DFT results

r2SCAN+rVV10 predicts that BiCrSe₃ (No. 11) (for T = 300 K) has a third-order anharmonic force in classically sampled thermal configurations as a percent of the harmonic force of 18, a 4ph percentage of the scattering rate of heat-carrying modes of 5 and a coherences' conductivity κ_C as a percentage of total lattice thermal conductivity of 2. r2SCAN predicts that Ca₄IrO₆ (No. 167) (for T = 300 K) has a third-order anharmonic force in classically sampled thermal configurations as a percent of the harmonic force of 15, a 4ph percentage of the scattering rate of heat-carrying modes of 7 and a coherences' conductivity κ_C as a percentage of total lattice thermal conductivity of 12. r2SCAN gives Al₂(HPO₃)₃ (No. 176) (for T = 300 K) a third-order anharmonic force in classically sampled thermal configurations as a percent of the harmonic force of 13, a 4ph percentage of the scattering rate of heat-carrying modes of 16 and a coherences' conductivity κ_C as a percentage of total lattice thermal conductivity of 6. r2SCAN+rVV10 gives K₂ThSeS₂ (No. 12) (for T = 300 K) a third-order anharmonic force in classically sampled thermal configurations as a percent of the harmonic force of 20, a 4ph percentage of the scattering rate of heat-carrying modes of 14 and a coherences' conductivity κ_C as a percentage of total lattice thermal conductivity of 9. r2SCAN predicts that defect chalcopyrite CdAl₂S₄ (for T = 300 K) has a third-order anharmonic force in classically sampled thermal configurations as a percent of the harmonic force of 18, a 4ph percentage of the scattering rate of heat-carrying modes of 8 and a coherences' conductivity κ_C as a percentage of total lattice thermal conductivity of 1. r2SCAN+rVV10 gives USb₂O₆ (No. 12) (for T = 300 K) a third-order anharmonic force in classically sampled thermal configurations as a percent of the harmonic force of 16, a 4ph percentage of the scattering rate of heat-carrying modes of 8 and a coherences' conductivity κ_C as a percentage of total lattice thermal conductivity of 7. r2SCAN+rVV10 predicts that AgZnInSe₃ (No. 8) (for T = 300 K) has a third-order anharmonic force in classically sampled thermal configurations as a percent of the harmonic force of 23, a 4ph percentage of the scattering rate of heat-carrying modes of 38 and a coherences' conductivity κ_C as a percentage of total lattice thermal conductivity of 8. r2SCAN predicts that ZnIrSbO₆ (No. 102) (for T = 300 K) has a third-order anharmonic force in classically sampled thermal configurations as a percent of the harmonic force of 13, a 4ph percentage of the scattering rate of heat-carrying modes of 5 and a coherences' conductivity κ_C as a percentage of total lattice thermal conductivity of 2.